PBEsol run on LiRhS2 in #164 finished: cell volume = 61.20 Å³, number of atoms in the cell = 4
PBEsol run on Mn2PtNi5 in #65 finished: cell volume V = 183.3 Å³, number of atoms in the cell = 16, volume per atom = 11.46 Å³
SevenNet-l3i5 (machine-learned potential) run on NaLi3C2O6 in #12 finished: unit cell volume = 262.7 Å³, number of formula units Z = 2, volume per atom = 10.95 Å³
r2SCAN run on KTaSe3 in #4 finished: volume of the unit cell (Z = 4) = 570.0 Å³
PBEsol run on YTiIrZn in #216 finished: unit-cell volume = 281.0 Å³, number of atoms in the cell = 16
LDA run on K2SnCl6 in P-3m1 (remark: doubtful: it relaxed to a cell whose proportions differ from the given one's by over 8%) finished: unit-cell volume (Z = 1) = 225.3 Å³, volume per atom = 25.04 Å³
PET-MAD-S 1.6 (machine-learned potential) run on KGaF4 in I-4m2 finished: volume of the unit cell = 188.4 Å³, number of formula units Z = 2
r2SCAN run on Cr2GeS4 in #227 finished: cell volume = 1086 Å³, number of formula units Z = 8, volume per atom = 19.40 Å³
optB88-vdW run on Tl2As2HfS6 in #147 finished: unit-cell volume = 289.9 Å³, number of formula units Z = 1
PBEsol run on BaMg2RhH8 in Pmmm finished: cell volume V (Z = 1) = 132.7 Å³
PBE run on Ga2AlB2P5 in #160 finished: cell volume (hexagonal axes, Z = 3) = 512.4 Å³
SevenNet-0 (machine-learned potential) run on HfZrO4 in Cmmm finished: unit-cell volume = 156.4 Å³, number of atoms in the cell = 12, volume per atom = 13.03 Å³
PBEsol run on BaBiLiSSe2 in Cmcm finished: unit-cell volume = 613.4 Å³, number of formula units Z = 4
r2SCAN run on TaMo2Mn in Immm finished: cell volume V (Z = 2) = 119.9 Å³, volume per atom = 14.99 Å³
PBE run on Cs2CuAlBr6 in #123 finished: cell volume V = 319.8 Å³, number of atoms in the cell = 10
r2SCAN run on beryllium titanate (BeTiO3) in #70 finished: unit cell volume = 736.8 Å³, number of atoms in the cell = 80
r2SCAN run on In5SnSbAs2Te in #1 finished: volume of the conventional unit cell (Z = 1) = 329.0 Å³
r2SCAN run on HfTeO5 in #2 finished: unit-cell volume = 169.0 Å³, number of formula units Z = 2
HSE06 run on LiAcSiO4 in #60 finished: unit cell volume = 348.3 Å³, number of formula units Z = 4
PBEsol run on Ti3VAl2N2 in #187 finished: volume of the unit cell = 200.8 Å³, number of atoms in the cell = 16, volume per atom = 12.55 Å³
r2SCAN+rVV10 run on Rb2SnI4 in #64 finished: conventional cell volume (28 atoms) = 1326 Å³
r2SCAN run on GaZr4N3 in P63/mmc finished: unit cell volume (16 atoms) = 225.1 Å³
MACE-MPA-0 (machine-learned potential) run on PtRhCo2 in #166 finished: unit cell volume (hexagonal axes, Z = 3) = 160.4 Å³
MACE-MPA-0 (machine-learned potential) run on Co3NiHfZrSi4 in P2 finished: volume of the conventional unit cell (10 atoms) = 135.7 Å³
r2SCAN run on PdPt6Ag in Amm2 finished: unit cell volume (Z = 2) = 247.8 Å³
HSE06 run on V2Co in I4/mcm finished: unit-cell volume (12 atoms) = 146.0 Å³
PET-OMAD-S (machine-learned potential) run on CaMgAgGa in #216 finished: unit cell volume = 330.5 Å³, number of atoms in the cell = 16, volume per atom = 20.66 Å³
optB86b-vdW run on AlB2-type zirconium diboride finished: unit cell volume = 30.71 Å³, number of formula units Z = 1, volume per atom = 10.24 Å³
r2SCAN+rVV10 run on Sb5O7I in #190 finished: unit cell volume = 501.0 Å³, number of atoms in the cell = 26
LDA run on NaTiS2 in P-3m1 finished: volume of the unit cell = 68.54 Å³, number of formula units Z = 1
EAM (force field) run on TiMo2 in #139 finished: unit-cell volume = 96.47 Å³, number of formula units Z = 2
r2SCAN+rVV10 run on C16H12Cl2F2N2 in #14 finished: volume of the unit cell (Z = 2) = 701.1 Å³